* CoHf$_{2}$Si$_{2}$ (C2/m, monoclinic): GGA-PBEsol unit cell volume (20 atoms) 302.9 Å³
* Al$_{2}$SiSe (I-42d, tetragonal): MACE-MPA-0 (machine-learned potential) volume of the conventional unit cell (16 atoms) 375.7 Å³
* Hg$_{2}$Mg$_{3}$Se$_{5}$ (C2, monoclinic): r²SCANh unit cell volume 546.8 Å³, number of formula units Z 2, volume per atom 27.34 Å³
* LaLuB$_{2}$O$_{6}$ (R-3, rhombohedral): HSE06 unit cell volume (hexagonal axes, Z = 3) 377.7 Å³, volume per atom 12.59 Å³